DFT results

cubic SiO2 (Pn-3m) by r2SCAN meta-GGA => ΔEf -2.68 eV per atom; vs measured: SiO2 (phase not stated): formation enthalpy -911 kJ/mol
cubic HfPt7 (Fm-3m) by DFT-LDA => ΔEf -0.54 eV per atom
trigonal SrCu2PbSb2 (P-3m1) by DFT-LDA => ΔEf -0.32 eV per atom
monoclinic Sn3PbGe2Si2 (C2) by GGA-PBEsol => ΔEf 0.14 eV per atom